Simulation summary

compound, space group, method, cell volume per atom [Å3/atom]
VRhPt, No. 12, r2SCAN, 14
IrInSn, No. 216, r2SCAN, 21
BaAgAuSiTe4, C2, r²SCAN+rVV10, 32
Sr2AsBr, No. 166, r2SCAN, 33
Gd2La2O3N, No. 6, SevenNet-l3i5 (machine-learned potential), 16
Sr2CaSnSe4, P2/m, r²SCAN+rVV10, 29
Pd2AgZn, No. 123, PBEsol, 15
Ag3CuF8, R-3m, N12, 13